DFT results

| formula | space group | theory | result |
|---|---|---|---|
| BaB6 | Pm-3m | r²SCAN | unit cell volume (7 atoms) 77.70 Å³ |
| Pd2Al13 | No. 2 | r²SCAN | unit cell volume (Z = 1) 232.7 Å³ |